Within linear response in r2SCAN, tetragonal Hf2Ge in I4/mcm is found to have a total EPC strength of 0.31.
Within linear response in r2SCAN, cubic La4As3 in I-43d is found to have a total EPC strength of 0.88.
Within linear response in PBEsol, LiLa2O3 in Immm is found to have a total EPC strength of 0.40.
hexagonal Zr2InN in P6_3/mmc was studied in linear response in r2SCAN, where its total EPC strength equals 0.42.
tetragonal LiAg3 in I4/mmm was studied in linear response in r2SCAN, where its total EPC strength equals 0.21.